Computed values

YAgSi (P63/mmc) by r2SCAN meta-GGA → unit-cell volume (Z = 2) 124.3 Å³
YZrP2 (P4/mmm) by MACE-MPA-0 (machine-learned potential) → unit-cell volume 81.48 Å³, number of formula units Z 1, volume per atom 20.37 Å³
IrCo11 (P-62m) by r2SCAN meta-GGA → unit-cell volume 132.3 Å³, number of formula units Z 1
SnTe4 (R-3m) by rev-vdW-DF2 → unit-cell volume (hexagonal axes) 480.7 Å³, number of atoms in the cell 15
lithium niobate-type zinc metagermanate by DFT-LDA → unit-cell volume (hexagonal axes) 278.5 Å³, number of formula units Z 6
Rb2AgSb (Cmcm) by r2SCAN+rVV10 → unit-cell volume (16 atoms) 589.6 Å³, volume per atom 36.85 Å³
NaPt2Cu3 (P6/mmm) by r2SCAN meta-GGA → unit-cell volume (6 atoms) 92.22 Å³, volume per atom 15.37 Å³
Cu6Pd2BiSb (P-6m2) by DFT (PBEsol) → unit-cell volume 160.0 Å³, number of atoms in the cell 10, volume per atom 16.00 Å³
actinium phosphide (AcP) (P63/mmc) by r2SCAN meta-GGA → unit-cell volume (24 atoms) 757.2 Å³
AgBSe2 (I-42d) by r2SCAN meta-GGA → unit-cell volume 305.8 Å³, number of formula units Z 4
Mo3AgS3 (P63/m) by PET-MAD-S 1.6 (machine-learned potential) → unit-cell volume 255.1 Å³, number of atoms in the cell 14
RaBaCu4As4 (P4/nmm) by r2SCAN meta-GGA → unit-cell volume (Z = 2) 427.4 Å³